Calculated properties

When Ba$_{2}$Ca$_{2}$Zn$_{3}$As$_{3}$F$_{5}$ [#166] is calculated with HSE06 with independent particles, the electronic permittivity by independent particles on HSE06's bands is 6.10 and the absorption coefficient at 193 nm on HSE06's bands is 108.46 per μm.